First-principles data

- C16H10HgN4O2 (P-1, no. 2), at 2 GPa: r²SCAN+D3(BJ) longest distance from Hg to its first shell of neighbours 2.044 Å, change in volume -9.078 %